DFT results

According to r2SCAN+rVV10, the (102) face of ordered Mg0.5Cd0.25Zn0.25S in I-42m has a VBM depth below vacuum of 6.5 eV.
According to r2SCAN meta-GGA, Ag7 Cu1 Ga7 Mn1 O8 S8 in P1 has an incompressibility of 35 GPa.
At the r2SCAN meta-GGA level, Al1 Ni4 Ti2 Zn1 in P-3m1 shows a lattice constant a of 3.991 Å, a lattice parameter c of 7.536 Å, a ρ_calc of 6.754 g/cm^3, a mean NN distance of 2.431 Å, a shortest Zn nearest-neighbour distance of 2.398 Å and a longest Zn bond length in the first coordination shell of 2.398 Å.
According to HSE06+D3, β-indium(II) selenide has an atomic volume of 30 A^3/atom.
According to r2SCAN meta-GGA, the (011) face of Co2 Ga1 Y6 in Immm (top layer Ga, then Y) has a vacuum work function of 3.3 eV.
At the r2SCAN meta-GGA level, Co1 Ge1 H1 Pa1 in P-6m2 shows a total magnetic moment per atom of 0.0 Bohr magnetons per atom.
According to r2SCAN meta-GGA, Fe1 Mn2 V3 in P4/mmm has a position of the reflectivity dip of 700 nm and a reflectance at the dip minimum of 47 %.
At the r2SCAN meta-GGA level, Ca2 O6 Os1 Zn1 in P2_1/c shows an EFG tensor eigenvalue V_zz for Ca of -2.12 ×10²¹ V/m², an EFG asymmetry parameter η at the Ca site of 0.08, an abs(C_Q) for Ca of 2.09 MHz, a highest zero-field quadrupole resonance frequency of the Ca nuclei of 0.447 MHz, an EFG tensor eigenvalue V_zz for Zn of 1.75 ×10²¹ V/m² and an EFG asymmetry parameter η at the Zn site of 0.54.
According to r2SCAN meta-GGA, the (101) face of In1 La14 Mg1 in P4/mmm (top layer La7Mg, then La7In) has a vacuum work function of 3.1 eV.
At the DFT-LDA level, MgPd2Cu in Fm-3m shows a ΔE_f of -0.5 eV per atom.
According to r2SCAN meta-GGA, BaPt(AsO4)2 in C2/m has a ΔE_f of -1.6 eV per atom.
According to SevenNet-l3i5+D3(BJ) (machine-learned potential), ordered Ca3Sn0.5Ge0.5O in P4/mmm (1 + 1 superlattice) has an incompressibility of 70 GPa.
According to r2SCAN meta-GGA, Sc6RuPd5 in Cmmm has an optical absorption per unit volume of a small spherical particle in water between 400 and 700 nm of 26 μm²/μm³ and an optical absorption per unit volume of a small spherical particle in water between 700 and 1350 nm of 7.7 μm²/μm³.
According to r2SCAN, averaged at 300 K, over all directions, N3 P1 Ti1 in C2/c has a direction-averaged hole mass of 1.10 m₀.
According to DFT-LDA, As1 Hg2 I2 in P-1 (at 2 GPa) has an atomic volume of 27 A^3/atom.
At the HSE06 hybrid DFT level, Mn1 Rh1 Te1 in F-43m (remark: without LO-TO splitting) shows a highest Γ-point phonon frequency of 194 1/cm.
According to r2SCAN meta-GGA, La2Mo2O9 in P1 has an elastic tensor component C24 of -5.9 GPa, an elastic tensor component C25 of -20.9 GPa, an elastic tensor component C26 of 9.2 GPa, an elastic tensor component C34 of 4.7 GPa, an elastic tensor component C35 of -5.6 GPa and an elastic tensor component C36 of 4.0 GPa.
According to evGW0, Ga2 Ge1 Se1 in I-42d has a calculated E_gap of 1.4 eV.
According to r2SCAN meta-GGA, Ga1 Mn2 Ti5 in I4/mmm has a ⟨V_Bader⟩(Ti) of 12.1 Å3, a ⟨V_Bader⟩(Mn) of 17.9 Å3 and a ⟨V_Bader⟩(Ga) of 23.5 Å3.
According to r2SCAN+U, O4 V1 Zr1 in P2_1/c has a largest local spin moment inside an integration sphere of 0.83 Bohr magnetons and an E(best non-AM order) − E(best AM order) of -15 meV per magnetic atom.
At the r2SCAN meta-GGA level, Ag2 Pd2 Y3 in Cmmm shows an ε_2 at 0.5 eV excluding the intraband (Drude) term of 75, an ε_2 at 0.75 eV excluding the intraband (Drude) term of 37, an ε_2 at 1 eV excluding the intraband (Drude) term of 22, an ε_2 at 1.25 eV excluding the intraband (Drude) term of 16, an ε_2 at 1.5 eV excluding the intraband (Drude) term of 14 and an ε_2 at 2 eV excluding the intraband (Drude) term of 10.
At the r2SCAN+rVV10 level, ordered Hf0.2Ti0.8Te2 in P-3m1 shows a ρ_calc of 6.52 g/cm^3, an energy relative to the most stable decomposition products of 6 meV per atom, a cohesion energy of 4.28 eV per atom and a DOS at the Fermi level of 0.38 per eV per atom.
At the r2SCAN+rVV10 and r2SCAN level, Ge1 O3 Sn1 in R-3 shows an electron Fröhlich parameter α_e of 1.84, an electron polaron binding energy of 131 meV, an electron effective mass including polaronic renormalisation of 1.4 m₀, a Fröhlich electron-phonon coupling parameter for holes of 1.27, an E_bind of the hole polaron of 91 meV and a hole effective mass including the polaron correction of 0.65 m₀.
According to r2SCAN meta-GGA, Nb6VMo5 in Immm has a ⟨V_Bader⟩(Nb) of 15.6 Å3, a ⟨V_Bader⟩(V) of 13.1 Å3 and a ⟨V_Bader⟩(Mo) of 18.6 Å3.
At the HSE12s level, the (11-20) surface of PtCoGe in P3m1 (6.1 Å film) shows a density of states within about 0.2 eV of the Fermi energy of 0.340 states/eV per atom, a spin polarisation near the Fermi level of -3.58 % and a largest atomic spin magnetic moment of 2.404 Bohr magnetons.
According to r2SCAN+rVV10, a HfSiO4(110)/FeF2(101) junction has a separation work of 1.40 J/m², a shortest nearest-neighbour distance across the interface of 1.94 Å and an interface dipole of 1.21 eV.
According to r2SCAN meta-GGA, H1 O5 S1 Tb1 in P2_1/c has a B/G of 1.72, a compressional wave velocity of 4.99 km s⁻¹, a transverse sound velocity of 2.86 km s⁻¹, a Debye velocity of 3.17 km s⁻¹, a θ_D of 423 K and a minimum lattice contribution to the thermal conductivity of 1.2 W m⁻¹ K⁻¹.
According to r2SCAN meta-GGA, the (001) face of Ba1 Ga4 O7 in C2/c (remark: with the H2O split) has an energy change upon H2O adsorption on a metal or metalloid ion of -1.99 eV.
According to r2SCAN meta-GGA, Ni2 Ti2 Zn3 in R-3m has an atomic volume of 14 A^3/atom.
According to r2SCAN with HSE06 band edges, the point defect v_Sb in ordered TiRhSb0.5As0.5 in Pm (site 1b at 0.37 0.5 0.62, in the growth that favours it most) (remark: further charges may be stable) has a charge-state +1 formation energy (E_F at the VB maximum) of 2.93 eV, a charge-state 0 formation energy (E_F at the VB maximum) of 3.53 eV, a charge-state -1 formation energy (E_F at the VB maximum) of 4.39 eV, a charge-state -2 formation energy (E_F at the VB maximum) of 5.33 eV and a charge-state -3 formation energy (E_F at the VB maximum) of 6.57 eV.
At the DFT (PBEsol) level, Au1 Co1 S2 in R-3m shows an atomic volume of 16 A^3/atom.
At the r2SCAN meta-GGA level, gadolinium(III) hydride (GdH3) in P-3c1 shows a B/G of 1.42, a compressional wave velocity of 4.78 km s⁻¹, a transverse sound velocity of 2.88 km s⁻¹, a Debye velocity of 3.18 km s⁻¹, a θ_D of 440 K and a minimum lattice contribution to the thermal conductivity of 1.3 W m⁻¹ K⁻¹.